Computed values

Formula  Symmetry  Method  Vibrational entropy (50 K) [J/(mol K)]  Vibrational entropy (100 K) [J/(mol K)]  Vibrational entropy (200 K) [J/(mol K)]  Vibrational entropy (298 K) [J/(mol K)]  Vibrational entropy (600 K) [J/(mol K)]  Vibrational entropy (1000 K) [J/(mol K)]  expt.
alpha-platinum dioxide (PtO2)  P-3m1  r²SCAN+rVV10  3.9  12.0  29.7  47.4  90.0  125.7  -
bct indium (In)  -  r2SCAN  17.8  32.7  49.3  59.2  76.5  89.3  standard entropy = 58.07 J/(mol K) (A6 (tetragonal), 298 K)
hexagonal CaHg<sub>2</sub>  P6/mmm  r2SCAN  37.8  76.5  123.9  153.0  204.9  243.0  -
3R-Lu<sub>2</sub>CCl<sub>2</sub>  -  r²SCAN+rVV10  12.5  45.5  103.5  146.0  227.5  290.0  -
triclinic Ca(H<sub>2</sub>PO<sub>4</sub>)<sub>2</sub>·H<sub>2</sub>O  P-1  r²SCAN+rVV10  20  67  160  241  437  619  standard entropy = 62.1 cal/(mol K) for Ca(H2PO4)2(H2O) (298.16 K, low-temperature calorimetry)
monoclinic Ba<sub>2</sub>GeO<sub>4</sub> (barium orthogermanate)  P2<sub>1</sub>/m  r2SCAN  28.0  72.1  144.2  197.4  305.9  391.3  -
rhombohedral AlCrV<sub>2</sub>O<sub>6</sub>  R3  r²SCAN+U  3  19  78  140  284  405  -
tetragonal cesium azide (CsN3)  -  r2SCAN  27.6  61.2  104.4  132.4  187.6  232.8  standard entropy = 134 J/(mol K) (tetragonal)
orthorhombic Rb<sub>2</sub>C<sub>2</sub>O<sub>4</sub> (rubidium oxalate)  Pbam  r2SCAN  31.2  82.4  156.0  207.2  313.6  404.8  -
orthorhombic TbFe(CN)<sub>6</sub>·4H<sub>2</sub>O  Cmcm  r²SCAN+rVV10  39  125  294  434  741  1004  -
half-Heusler MnPtSn  F-43m  r2SCAN  14.7  43.5  87.0  115.2  166.5  204.6  -
CsV(SO4)2  P-3  r²SCAN+U  29  78  164  234  395  533  -